amorphous Ti38Hf31Si25Ta6 oxide was studied in r²SCAN with HSE06's shift (remark: a learned potential made the glass), where its calculated optical band gap Eg from the Tauc plot equals 4.232 eV and its n at 633 nm equals 2.061.
GeSiO4 (Cmmm) (temperature: 300) was studied in Boltzmann equation in r²SCAN, where its lattice thermal conductivity (κxx + κyy + κzz)/3 at 300 K (r2SCAN, BTE) equals 53.62 W/mK, its lowest directional κL at 300 K (r2SCAN) equals 42.1 W/mK, its anisotropy factor κ_lat(max)/κ_lat(min) at T = 300 K from the BTE with the r2SCAN meta-GGA equals 1.64, its ⟨Γ/ω⟩ (phonon BTE, r2SCAN, 300 K) equals 0.69 % and its off-diagonal share of the lattice thermal conductivity at 300 K from r2SCAN Boltzmann transport equals 0.61 %.
MgPd2Pt4 (C2/m) was studied in r²SCAN, where its Drude plasma frequency equals 3.26 eV, its rms Fermi velocity ⟨v_F²⟩^(1/2) equals 2.30 ×10⁵ m/s, its resistivity–mean free path product (ρλ) equals 13.8 ×10⁻¹⁶ Ω m², its ωp,min equals 2.83 eV, its ωp,max equals 3.47 eV and its product of bulk resistivity and mean free path (ρ0λ) along the optimal axis equals 12.4 ×10⁻¹⁶ Ω m².
Ba₃Fe₂WO₉ (P6₃mc, no. 186) was studied in r²SCAN+U, with HSE06's ε∞, where its highest Γ-point phonon frequency including LO–TO splitting equals 806 cm-1.
Within r²SCAN+rVV10, Cs₂SnS₁₄ (P2₁/c, no. 14) is found to have a mean atoms-in-molecules (AIM) charge on Cs of 0.85 e, a mean atoms-in-molecules (AIM) charge on Sn of 1.54 e and a mean atoms-in-molecules (AIM) charge on S of -0.23 e.
The (11-20) surface plane of KGaBr₄ (R3c, no. 161) (top layer half a plane of Br, then half a plane of Br and K, from the bulk band edges) was studied in HSE, where its surface IP equals 7.88 eV.
SrAu₃In₃ (Pmmn, no. 59) was studied in r²SCAN, where its reflectance at 450 nm equals 62 %, its reflectance at 550 nm equals 59 %, its reflectance at 633 nm equals 70 % and its reflectance at 650 nm equals 71 %.
Ge5Te4I (R-3m) was studied in r²SCAN+rVV10, where its ΔHf equals 0.04 eV per atom.
Within r²SCAN, Rh₂IrS₆ (C2/m, no. 12) (remark: metallic, and in good metals electrons carry most of the heat) is found to have a bulk-to-shear modulus ratio of 1.70, a vl of 5.73 km/s, a shear wave velocity of 3.29 km/s, a Debye sound velocity vD of 3.66 km/s, a θD of 429 K and a minimum lattice thermal conductivity κ_min of 1.1 W/mK.
ScPd₆In₅ (Cmmm, no. 65) was studied in r²SCAN, where its CIELAB lightness L* equals 77, its a* coordinate in CIELAB color space equals 0.00, its CIE 1976 b* coordinate equals 3 and its C*ab equals 3.
SrRuPdAs₂ (I-4m2, no. 119) was studied in r²SCAN, where its bulk modulus −V(∂P/∂V) equals 77.0 GPa.
Within HSE, a defect pair of a nitrogen substitutional on oxygen and a nitrogen substitutional on oxygen in cuprite Cu₂O is found to have an Eb (Fermi level at the valence band maximum, positive if bound) of 0.15 eV, an Eb (Fermi level in the middle of the gap, positive if bound) of -0.16 eV, an Eb (Fermi level at the conduction band minimum, positive if bound) of -0.39 eV and an Eb (neutral defects, positive if bound) of 0.14 eV.